| Compound | Space group | Case | Theory | Remark | Result |
|---|---|---|---|---|---|
| LuSeO₃F | P-1 | biaxial ε∥ = -0.5%, (001) plane | HSE06 | doubtful | E(ε) − E(0) 0.552 meV/atom; mean in-plane stress σ∥ (positive = tensile) -0.873 GPa |
| ZrTi₂Sr₃O₉ | P-3m1 | (0001)-plane biaxial strain: +2.4%, cell clamped out of plane | PBEsol | doubtful: two programs disagree under PBEsol | E(ε) − E(0) 17.81 meV/atom |
| ordered InSb₀.₅As₀.₅ | P-4m2 | +0.5% [110] uniaxial strain | r2SCAN | - | E(ε) − E(0) 0.064 meV/atom; uniaxial stress σ (positive in tension) 0.181 GPa |
| La₂RbCsO₄ | P-6m2 | biaxial ε∥ = -1.5%, (0001) plane | r2SCAN+D3(BJ) | - | E(ε) − E(0) 5.670 meV/atom; mean in-plane stress σ∥ (positive = tensile) -3.050 GPa |
| Sn₂ZrHf₅Ge | Amm2 | -2.4% [010] uniaxial strain | SevenNet-0 (machine-learned potential) | - | E(ε) − E(0) 2.264 meV/atom; uniaxial stress σ (positive in tension) -1.363 GPa |
| Al₅In₂As₄P₃ | R3m | biaxial ε∥ = -0.5%, (0001) plane | r2SCAN | - | E(ε) − E(0) 0.606 meV/atom; mean in-plane stress σ∥ (positive = tensile) -0.840 GPa |
| InF₃ | R-3c | biaxial ε∥ = -0.75%, (0001) plane | PET-OMat-S (machine-learned potential) | - | E(ε) − E(0) 0.102 meV/atom; mean in-plane stress σ∥ (positive = tensile) -0.136 GPa |
| ordered SnS₀.₄Te₀.₆ | Cm | biaxial ε∥ = +2%, (001) plane | r2SCAN | - | E(ε) − E(0) -3.190 meV/atom; mean in-plane stress σ∥ (positive = tensile) 0.780 GPa |
| Pt₂MoSe₅Te | Cm | +0.75% [010] uniaxial strain | r2SCAN+rVV10 | - | E(ε) − E(0) 0.446 meV/atom; uniaxial stress σ (positive in tension) 0.889 GPa |
| NiO₂F₂ | P-1 | -2.4% [010] uniaxial strain | vdW-DF | - | E(ε) − E(0) 1.456 meV/atom; uniaxial stress σ (positive in tension) -1.638 GPa |
| ordered In₀.₇₅Al₀.₂₅N | P-43m | (001)-plane biaxial strain: +2%, cell clamped out of plane | GFN1-xTB (tight binding) | - | E(ε) − E(0) 6.771 meV/atom; mean in-plane stress σ∥ (positive = tensile) 3.258 GPa |
| hcp Fe | - | +3.6% [11-20]/[1-100] shear strain | EAM (force field) | - | E(ε) − E(0) 1.164 meV/atom; shear stress τ 0.818 GPa |
| Sc6AlGaO2 | Fmmm | -1.5% uniaxial strain along [010] | MACE-MPA-0 (machine-learned potential) | - | E(ε) − E(0) 1.577 meV/atom; uniaxial stress σ (positive in tension) -1.968 GPa |
| Li₂KRbSe₂ | P4mm | biaxial ε∥ = -3%, (110) plane | MACE-MPA-0 (machine-learned potential) | - | E(ε) − E(0) 7.927 meV/atom; mean in-plane stress σ∥ (positive = tensile) -1.773 GPa |
| AuKC₂ | P4₂/mmc | biaxial ε∥ = +1.2%, (001) plane | r2SCAN | - | E(ε) − E(0) 4.855 meV/atom; mean in-plane stress σ∥ (positive = tensile) 2.561 GPa |
| V₂MgO₂F₈ | C2/m | biaxial ε∥ = +1%, (001) plane | r2SCAN+D3(BJ) | - | E(ε) − E(0) 0.374 meV/atom; mean in-plane stress σ∥ (positive = tensile) 0.811 GPa |
| LaTiNO2 | I212121 | +1% biaxial strain in the (001) plane | PET-MAD-S 1.6 (machine-learned potential) | - | E(ε) − E(0) 2.782 meV/atom; mean in-plane stress σ∥ (positive = tensile) 3.579 GPa |
| Sn5Pb3Si2 | Imm2 | -3% biaxial strain in the (010) plane | SCAN | doubtful | E(ε) − E(0) 14.80 meV/atom |
| Co₇Fe | Fm-3m | biaxial ε∥ = +2%, (001) plane | CHGNet 0.3.0 (machine-learned potential) | - | E(ε) − E(0) 2.166 meV/atom; mean in-plane stress σ∥ (positive = tensile) 1.627 GPa |
| BaSrAsI | R3m | -1.6% biaxial strain in the (11-20) plane | MACE-MPA-0 (machine-learned potential) | - | E(ε) − E(0) 2.998 meV/atom; mean in-plane stress σ∥ (positive = tensile) -0.796 GPa |
| CaMg₂BN₃ | P6₃/mmc | biaxial ε∥ = -1%, (0001) plane | MACE-MPA-0 (machine-learned potential) | - | E(ε) − E(0) 1.832 meV/atom; mean in-plane stress σ∥ (positive = tensile) -2.071 GPa |
| orthorhombic Mo₂ZrO₈ | - | biaxial ε∥ = -0.8%, (001) plane | PBEsol | - | E(ε) − E(0) 0.835 meV/atom; mean in-plane stress σ∥ (positive = tensile) -0.926 GPa |
| Ge₃O₄ | P2₁/c | +0.75% [001] uniaxial strain | rVV10 | - | E(ε) − E(0) 0.242 meV/atom; uniaxial stress σ (positive in tension) 0.812 GPa |
| AuNbTi | P4/nmm | +1.6% [100] uniaxial strain | MACE-MPA-0 (machine-learned potential) | - | E(ε) − E(0) 1.552 meV/atom; uniaxial stress σ (positive in tension) 1.777 GPa |